DFT results

rhombohedral Mn2Ru4GaGe (R-3m, #166) was studied in r2SCAN, where its rigidity modulus equals 131 GPa and its Young's modulus of elasticity equals 331 GPa.
tetragonal TaAlW2Mo2 (I4/mmm, #139) was studied in EAM (force field), where its lowest ω_opt(Γ) (< 0 if imaginary) equals 79.04 1/cm.